Simulation summary

Task: estimate the hybrid DFT (HSE06) result for chalcopyrite copper gallium sulfide.
Answer: formation enthalpy -0.73 eV per atom

Task: estimate the hybrid DFT (HSE06) result for Y2HgS4 in Fd-3m.
Answer: theoretical smallest direct band-gap energy E_g,dir 1.25 eV and theoretical band gap with SOC 1.22 eV

Task: estimate the DFT (r2SCAN) result for Ta3NbC4 in Pm-3m.
Answer: shear modulus G 226.8 GPa and Young's modulus 555 GPa

Q: What does r²SCAN+rVV10 give for BaMg2IrH8 in P-3m1?
A: The magnetization M is 0.00 Bohr magnetons per atom.

Q: What does r²SCAN+U give for CrNbVO6 in Cmmm?
A: The mass per unit volume is 5.13 g/cm³ and the energy above the lowest-energy combination of other phases is 14 meV atom⁻¹.

Task: estimate the DFT (PBE) result for LiTaIrIn in F-43m.
Answer: magnetization M 0.00 Bohr magnetons per atom

Task: estimate the DFT (PBE) result for Cs2PbGeBr6 in I4/m.
Answer: hole effective mass (harmonic mean over directions) 0.158 m0

Q: What does DFT (r2SCAN) give for Lu3Ir7B2 in I4/mmm?
A: The mass per unit volume is 16.44 g/cm³, the energy above the lowest-energy combination of other phases is 270 meV atom⁻¹, the cohesive energy is 6.83 eV per atom and the D(E_F) is 0.46 per eV per atom.

Q: What does r²SCAN+U give for Mn2VO5 in C2/c?
A: The largest altermagnetic band splitting is 0.27 eV, the mean altermagnetic spin-splitting energy ⟨ΔE⟩ is 0.080 eV and the energy of the lowest non-altermagnetic order relative to the lowest altermagnetic order is 4.3 meV per magnetic atom.

Q: What does DFT (r2SCAN) give for TiMoGe in R3m?
A: The theoretical band gap is 0.00 eV.

Task: estimate the GW (G₀W₀@LDA) result for cubic perovskite potassium magnesium fluoride.
Answer: theoretical E_g (direct) 11.97 eV

Q: What does DFT (r2SCAN) give for NaLiBi2Te4 in R-3m?
A: The formation enthalpy is -0.63 eV per atom.

Task: estimate the self-consistent phonons (a learned potential corrected by PBEsol, on DFT's structure as the potential relaxed it when warm) result for Pd2AgH2 in I4/mmm (temperature: 300).
Answer: lowest static phonon frequency in the superlattice at 300 K (SCPH, PBEsol-corrected potential) 24 cm⁻¹, static frequency of the softest cell-doubling phonon at 300 K (SCPH, PBEsol-corrected potential) 47 cm⁻¹, static frequency of the lowest zone-center optical phonon at 300 K (SCPH, PBEsol-corrected potential) 87 cm⁻¹, anharmonicity measure σ at 300 K (SCPH, PBEsol-corrected potential) 0.59, atomic volume at 300 K from SCPH with a PBEsol-corrected machine-learning potential 10.33 Å3/atom and lattice vibrational contribution to the free energy at 300 K within SCPH on a PBEsol-corrected potential 15.0 meV atom⁻¹

Q: What does DFT (r2SCAN) give for Li5Nd4LuSe2S8 in R-3m (remark: 4f moments left out)?
A: The magnetization M is 0.00 Bohr magnetons per atom.

Task: estimate the revTPSS result for niobium nitride in P6_3mc.
Answer: electronic DOS in a window of about ±0.2 eV centered on the Fermi energy 0.281 states/eV per atom and average Fermi velocity 3.195 10⁵ m/s

Q: What does DFT (r2SCAN) give for LiPt2Al in Fm-3m?
A: The magnetization M is 0.00 Bohr magnetons per atom.

Q: What does DFT (r2SCAN) give for LaMn in Pm-3m?
A: The maximum on-site magnetic moment is 4.34 μB, the saturation magnetic polarisation J_s is 0.82 T and the magnitude of the spin polarization at the Fermi level is 16 %.

Task: estimate the r²SCAN+rVV10 result for CaNiBN in P4/nmm.
Answer: magnetization M 0.00 Bohr magnetons per atom

Task: estimate the DFT (PBEsol) result for sodium indate in R-3m.
Answer: bulk elastic modulus 100 GPa

Task: estimate the r²SCAN+rVV10 result for K2CuNbSe4 in Fddd.
Answer: mass per unit volume 4.02 g/cm³, energy above the lowest-energy combination of other phases -5 meV atom⁻¹ and cohesive energy 4.03 eV per atom

Task: estimate the DFT (r2SCAN) result for PdBi2 in Pa-3.
Answer: magnetization M 0.00 Bohr magnetons per atom

In experiments on unstrained PtS (tetragonal, B17, P42/mmc), the optical gap is 0.8 eV (polycrystal).
Task: estimate the DFT (PBE) result for cooperite (platinum(II) sulfide) (+1% uniaxial strain along [001]).
Answer: theoretical E_g (direct) 0.145 eV

Task: estimate the DFT (r2SCAN) result for lutetium phosphate in I4_1/a.
Answer: magnetization M 0.00 Bohr magnetons per atom

Q: What does DFT (r2SCAN) give for LuYCo6B4 in P6/mmm?
A: The mass per unit volume is 8.64 g/cm³, the energy above the lowest-energy combination of other phases is 23 meV atom⁻¹, the cohesive energy is 5.55 eV per atom and the D(E_F) is 0.35 per eV per atom.

Q: What does DFT (r2SCAN) give for Cr2F7 in P-1?
A: The mean atomic volume is 11.4 Å3/atom.

In experiments on CaS (Fm-3m), the smallest direct gap is 5.34 eV (NaCl type, single crystal, 2 K, direct gap at X point).
Task: estimate the revPBE result for rock-salt CaS in Fm-3m.
Answer: theoretical E_g (direct) 3.310 eV

Q: What does SevenNet-0 (machine-learned potential) give for SnTeO4 in Cmmm (at 15 GPa)?
A: The mean atomic volume is 12.6 Å3/atom.

Q: What does DFT (r2SCAN) give for Ca2ErRh2 in Immm?
A: The mass per unit volume is 6.39 g/cm³, the energy above the lowest-energy combination of other phases is 82 meV atom⁻¹ and the D(E_F) is 0.43 per eV per atom.

Task: estimate the DFT (r2SCAN) result for Zr3P in Pnma.
Answer: mass per unit volume 6.35 g/cm³, energy above the lowest-energy combination of other phases 19 meV atom⁻¹, cohesive energy 6.04 eV per atom and D(E_F) 0.81 per eV per atom

Q: What does DFT (PBE) give for CaAuSb(0001) surface in P6_3/mmc?
A: The electron work function is 2.11 eV.

Task: estimate the DFT (r2SCAN) result for GaAlN2 in P4/mmm (-1% uniaxial strain along [001]).
Answer: lowest optical phonon frequency at Γ (imaginary shown as negative) 233.6 cm⁻¹

Task: estimate the r²SCAN+rVV10 result for In2Te in P-3m1.
Answer: mean atomic volume 30.1 Å3/atom